- MnRh2Zn in Fm-3m, #225: r2SCAN average Bader charge of Mn 0.87 e, average Bader charge of Rh -0.63 e, average Bader charge of Zn 0.40 e
- GdCoOsSi2 in I-4m2, #119: r2SCAN magnitude of the Co quadrupole coupling constant 11.1 MHz, highest pure quadrupole resonance frequency of cobalt 2.37 MHz, electric field gradient Vzz at Si -2.56 ×10²¹ V/m², η of the EFG at Si 0.50